r2SCAN+rVV10 gives tetragonal HfO<sub>2</sub>(001) on cubic Cu(100) (remark: this method missed its lab check) a bulk-crystal DC dielectric constant of the film material in the thickness direction of 16.9 and a bulk ε<sub>∞</sub> of the film material along the surface normal of 4.48.
r2SCAN+rVV10 gives orthorhombic ZrO<sub>2</sub>(100) on tetragonal WSi<sub>2</sub>(001) (remark: this method missed its lab check) a bulk-crystal DC dielectric constant of the film material in the thickness direction of 21.5 and a bulk ε<sub>∞</sub> of the film material along the surface normal of 4.96.
r2SCAN+rVV10 predicts that cubic C(100) on hexagonal MoN(10-10) (remark: this method missed its lab check) has a bulk-crystal DC dielectric constant of the film material in the thickness direction of 5.79 and a bulk ε<sub>∞</sub> of the film material along the surface normal of 5.79.